Simulation summary

C3H8CuN2O4 [P21/c]
functional: r2SCAN+rVV10
electric field gradient Vzz at Cu: -7.06 ×10²¹ V/m²
quadrupole asymmetry parameter for copper: 0.60
modulus of the copper nuclear quadrupole coupling e²Qq/h: 37.6 MHz
highest nuclear quadrupole resonance frequency of copper: 19.9 MHz

Ag1 Cu2 Ga1 [Pmmn]
functional: r2SCAN
electric field gradient Vzz at Ga: 3.27 ×10²¹ V/m²
quadrupole asymmetry parameter for gallium: 0.79
modulus of the gallium nuclear quadrupole coupling e²Qq/h: 13.5 MHz
highest nuclear quadrupole resonance frequency of gallium: 7.44 MHz

Au1 Pd3 Si4 Y2 [P-4m2]
functional: r2SCAN
electric field gradient Vzz at Y: -0.50 ×10²¹ V/m²

Ga1 Ir6 Ti5 [Immm]
functional: r2SCAN
electric field gradient Vzz at Ga: -1.96 ×10²¹ V/m²
quadrupole asymmetry parameter for gallium: 0.26
modulus of the gallium nuclear quadrupole coupling e²Qq/h: 8.10 MHz
highest nuclear quadrupole resonance frequency of gallium: 4.09 MHz

CaAgAl4 [C2/m]
functional: r2SCAN
electric field gradient Vzz at Ca: -1.12 ×10²¹ V/m²
quadrupole asymmetry parameter for calcium: 0.40
modulus of the calcium nuclear quadrupole coupling e²Qq/h: 1.11 MHz
highest nuclear quadrupole resonance frequency of calcium: 0.233 MHz
electric field gradient Vzz at Ag: -3.43 ×10²¹ V/m²
quadrupole asymmetry parameter for silver: 0.14

Cs2 Na1 Se4 Ta1 [Fddd]
functional: r2SCAN+rVV10
electric field gradient Vzz at Se: 0.89 ×10²¹ V/m²
quadrupole asymmetry parameter for selenium: 0.64

Ag1 Ga3 Zn2 [Fddd]
functional: r2SCAN
electric field gradient Vzz at Ag: -8.03 ×10²¹ V/m²
quadrupole asymmetry parameter for silver: 0.24
electric field gradient Vzz at Zn: -4.94 ×10²¹ V/m²
quadrupole asymmetry parameter for zinc: 0.42
modulus of the zinc nuclear quadrupole coupling e²Qq/h: 14.6 MHz
highest nuclear quadrupole resonance frequency of zinc: 4.24 MHz

Ni5 Si1 Ti1 [P4/mmm]
functional: r2SCAN
electric field gradient Vzz at Ti: 0.48 ×10²¹ V/m²
quadrupole asymmetry parameter for titanium: 0.00
modulus of the titanium nuclear quadrupole coupling e²Qq/h: 2.84 MHz
highest nuclear quadrupole resonance frequency of titanium: 0.609 MHz
electric field gradient Vzz at Si: 1.15 ×10²¹ V/m²
quadrupole asymmetry parameter for silicon: 0.00